Computed values

compound  space group  theory  result
Cd₂Pb₂S₂SeTe  Amm2  PET-OMat-S (machine-learned potential)  conventional cell volume 520.5 Å³; number of formula units Z 2
lithium tetrafluoroborate  I-4  r²SCAN+rVV10  volume of the unit cell 158.9 Å³; number of atoms in the cell 12
Cd₂HgZn₂S₅  R3m  MACE-MPA-0 (machine-learned potential)  conventional cell volume (hexagonal axes) 718.4 Å³; number of formula units Z 3
cyanogen  Pbca  vdW-DF3-opt1  unit cell volume (Z = 4) 245.1 Å³; volume per atom 15.32 Å³
ordered AlP₀.₂₅As₀.₇₅  R3m  PBE  unit cell volume (hexagonal axes, 24 atoms) 548.3 Å³
hcp zinc  P6₃/mmc  PBEsol  unit cell volume 28.29 Å³; number of atoms in the cell 2
LiSrInN2  P2/m  r2SCAN  volume of the conventional unit cell 146.8 Å³; number of formula units Z 2
LaCdIn  P6₃/mmc  r2SCAN  unit cell volume (Z = 4) 335.9 Å³
YZn₂Ge₂  Cmcm  PET-OMat-S (machine-learned potential)  unit cell volume 372.7 Å³; number of atoms in the cell 20; volume per atom 18.63 Å³
LaBN2  P-6  r2SCAN  volume of the unit cell 184.4 Å³; number of formula units Z 3
ordered HgSe₀.₅Te₀.₅  Pmm2  BEEF-vdW  cell volume (12 atoms) 420.8 Å³
ZrAsSe  Immm  HSE06  volume of the conventional unit cell (12 atoms) 243.3 Å³